Calculations on Hf(SeO3)2 (P21/c) with r2SCAN yield a highest phonon frequency ω_max of 938 cm⁻¹, a phonon band center of 361 cm⁻¹, a first-moment Debye temperature of 692 K, a maximum phonon gap width Δω_max of 170 cm⁻¹, a zero-point vibrational energy of 67.1 meV per atom and a gravimetric heat capacity at constant volume (298 K) of 0.392 kJ/(kg K).